{"formula": "triclinic Au2WSiTe5", "sg": "P-1, #2", "xc": "r²SCAN+rVV10", "unit cell volume [Å³]": 1016, "number of atoms in the cell": 36}
{"formula": "tetragonal CuNi2Co", "sg": "P4/mmm, #123", "xc": "GGA-PBEsol", "unit cell volume [Å³]": 42.53, "number of atoms in the cell": 4}